Calculated properties

| Formula | Symmetry | Case | experiment | Functional | Remark | Result |
|---|---|---|---|---|---|---|
| LaNa2RbBr6 | R3, rhombohedral | - | - | r2SCAN + SOC | - | valence-band spin splitting Δv 0.00 meV; conduction-band spin splitting 3 meV |
| Ca5SiO12P2 | P212121, orthorhombic | - | Ca5SiO12P2 (Pnma): optical gap = 5.16 eV (powder, diffuse reflectance) | HSE | - | computed minimum vertical gap between the valence and conduction bands 6.67 eV; computed SOC-corrected band gap 6.63 eV |
| CaSc5S6 | C2/m | - | - | r²SCAN | - | reflectance (λ = 450 nm) 4 %; reflectance (λ = 550 nm) 53 %; reflectance (λ = 633 nm) 72 %; reflectance (λ = 650 nm) 75 % |
| KNO3-IV | - | - | - | r²SCAN | - | average second-order on-site IFC of K atoms 37 N/m; average second-order on-site IFC of N atoms 944 N/m; average second-order on-site IFC of O atoms 372 N/m |
| Ga2MnMg | P4/mmm, tetragonal | - | - | r²SCAN | - | CIELAB lightness L* 85; a* (CIELAB colour) -1; CIE b* 0.00; C* value in CIELAB color space 1 |
| GaRu2Cr | Fm-3m, cubic | - | - | AM05 | - | lowest zone-center optical phonon frequency (negative if imaginary) 192.3 cm-1 |
| UY6O12 | R-3, rhombohedral | - | - | HSE | - | computed energy band gap 3.78 eV |
| MnFe2Ge2 | Pmma | - | - | r²SCAN | - | formation energy from the elements -0.05 eV/atom |
| NiAl(001)/GaAs(001) heterojunction with In replacing Ga at the interface | - | at a coverage of 1.56 × 10¹⁴ atoms cm⁻² | - | HSE | an idealized interface; the same calculation in r2SCAN failed its lab check on Si and Ge | dopant energy on the Ga sublattice deep inside GaAs, relative to the primary interface site 0.08 eV; ΔE vs. main interface site (Ga site, GaAs atomic layer 4) 0.07 eV; energy difference ΔE (Ga site in the 2nd GaAs atomic plane minus main interfacial site) 0.00 eV |
| Fe2Te3S | Pm, monoclinic | - | - | r²SCAN | - | elastic stiffness constant C11 85.3 GPa; elastic stiffness constant C12 35.5 GPa; elastic stiffness constant C13 25.2 GPa; elastic stiffness constant C22 74.2 GPa; elastic stiffness constant C23 26.6 GPa; elastic stiffness constant C33 77.0 GPa |
| Cd3Mg4O7 | I4/mmm, tetragonal | - | - | GGA-PBEsol | - | Debye temperature from elastic constants 517.1 K |
| Al5C3N | P63mc | P on C's site, site 2a at 0 0 0.35 | - | r2SCAN with HSE06 band edges | - | ε(0/1+) − Ev 1.62 eV; Ec − ε(0/1+) 0.01 eV |